First-principles data

Task: estimate the DFT-r2SCAN result for FrNa2Cu3P2 (space group R-3m).
Answer: cell volume V (hexagonal axes) 567.4 Å³ and number of formula units Z 3

Task: estimate the DFT-PBEsol result for rhombohedral Bi1 Pd1 Sn1 (space group R3m).
Answer: cell volume V (hexagonal axes) 212.3 Å³ and number of formula units Z 3

Q: What does DFT (LDA) give for hexagonal P4 Se1 Ti2 (space group P-6m2)?
A: The cell volume V is 151.5 Å³ and the number of formula units Z is 1.

Q: What does DFT-r2SCAN give for monoclinic Ni1 Rh1 Y3 (space group P21/m)?
A: The cell volume V is 230.5 Å³, the number of formula units Z is 2 and the volume per atom is 23.05 Å³.

Task: estimate the PET-OMat-S (machine-learned potential) result for monoclinic Hf3 O8 Si1 (space group P2/m).
Answer: cell volume V (12 atoms) 138.3 Å³ and volume per atom 11.52 Å³

Task: estimate the vdW-DF-cx result for orthorhombic Au2 Cl6 Ra1 (space group Immm).
Answer: cell volume V (18 atoms) 495.8 Å³

Task: estimate the r2SCAN+U+rVV10 result for NiSn2O5 (space group P21/c).
Answer: cell volume V 725.1 Å³ and number of atoms in the cell 64

Task: estimate the DFT-r2SCAN result for monoclinic Ca1 Ge3 Tb1 (space group P21/m).
Answer: cell volume V (Z = 2) 226.7 Å³

Task: estimate the DFT (LDA) result for cubic Co4 Mo1 Ti1 (space group F-43m).
Answer: cell volume V 273.3 Å³ and number of formula units Z 4

Q: What does DFT-r2SCAN give for BaSr4 (space group C2/m)?
A: The cell volume V is 582.3 Å³ and the number of formula units Z is 2.

Task: estimate the DFT-r2SCAN result for orthorhombic Ca1 Pd2 Zn10 (space group Fmmm).
Answer: cell volume V (52 atoms) 818.0 Å³

Q: What does SOGGA11 give for hexagonal Al2 Cu1 Ir1 (space group P-6m2)?
A: The cell volume V is 58.11 Å³ and the number of formula units Z is 1.

Q: What does r2SCAN+rVV10 give for monoclinic Cl6 Ge2 K1 Na1 (space group C2/c)?
A: The cell volume V is 1159 Å³ and the number of formula units Z is 4.

Q: What does r2SCAN+rVV10 give for monoclinic Ge3 Se2 Te1 (space group C2/m)?
A: The cell volume V is 612.2 Å³ and the number of atoms in the cell is 24.

Q: What does SG4 give for triclinic Br2 I2 Li2 Zn1 (space group P1)?
A: The cell volume V is 214.6 Å³ and the number of atoms in the cell is 7.

Task: estimate the PET-OMat-S (machine-learned potential) result for rhombohedral C5 Hf2 Mo2 W1 (space group R-3m).
Answer: cell volume V (hexagonal axes, Z = 3) 336.2 Å³

Q: What does DFT-HSE06 give for tetragonal Ag1 Cu1 Si1 Te4 Zn1 (space group I-4)?
A: The cell volume V (Z = 2) is 455.8 Å³ and the volume per atom is 28.49 Å³.

Task: estimate the r2SCAN+rVV10 result for monoclinic Cl6 Cu2 K2 Rb1 (space group C2/m).
Answer: cell volume V (Z = 2) 634.7 Å³

Task: estimate the DFT-r2SCAN result for tetragonal Ge1 Hf2 Sb3 (space group P-4m2).
Answer: cell volume V (6 atoms) 133.7 Å³

Task: estimate the rVV10 result for C6H4BrNO (space group P21/c).
Answer: cell volume V 609.1 Å³ and number of formula units Z 4

Q: What does r2SCAN+rVV10 give for monoclinic Cl7 Ti1 Tl3 (space group Cm)?
A: The cell volume V (Z = 2) is 630.5 Å³ and the volume per atom is 28.66 Å³.

Q: What does PET-OMAD-S (machine-learned potential) give for tetragonal In1 O4 P1 (space group I41/amd)?
A: The cell volume V (Z = 4) is 265.9 Å³.

Q: What does SOGGA give for tetragonal Se4 Ti5 (space group I4/m)?
A: The cell volume V is 311.2 Å³ and the number of formula units Z is 2.

Q: What does DFT-r2SCAN give for rock-salt SnAs (space group Fm-3m)?
A: The cell volume V is 190.3 Å³ and the number of atoms in the cell is 8.

Q: What does SevenNet-0 (machine-learned potential) give for orthorhombic Mo3 Re1 V4 (space group Fmmm) (remark: doubtful: it relaxed to a cell whose proportions differ from the given one's by over 8%)?
A: The cell volume V is 468.6 Å³ and the number of formula units Z is 4.

Q: What does r2SCAN+U give for CaCo2O4 (space group P21/m)?
A: The cell volume V is 149.5 Å³, the number of atoms in the cell is 14 and the volume per atom is 10.68 Å³.

Q: What does DFT-PBEsol give for rhombohedral Al1 Co1 Fe4 Si4 (space group R3m)?
A: The cell volume V (hexagonal axes, 30 atoms) is 310.5 Å³.

Task: estimate the MACE-MPA-0 (machine-learned potential) result for VO2(B) (space group C2/m).
Answer: cell volume V 289.0 Å³, number of formula units Z 8 and volume per atom 12.04 Å³

Q: What does DFT-r2SCAN give for orthorhombic Mg1 Pd3 Y3 (space group Cmcm)?
A: The cell volume V (Z = 4) is 620.8 Å³ and the volume per atom is 22.17 Å³.

Q: What does DFT-r2SCAN give for scheelite-type NaReO4?
A: The cell volume V (Z = 4) is 330.2 Å³ and the volume per atom is 13.76 Å³.

Q: What does DFT (LDA) give for anatase TiO2 (space group I41/amd)?
A: The cell volume V is 132.3 Å³ and the number of atoms in the cell is 12.

Q: What does DFT-r2SCAN give for cubic Cr6 Pb1 Sn1 (space group Pm-3)?
A: The cell volume V (Z = 1) is 110.2 Å³.